compound, symmetry, method, conventional cell volume (hexagonal axes) [Å³], number of formula units Z
Zr2AsP, R3m, PBEsol, 226.5, 3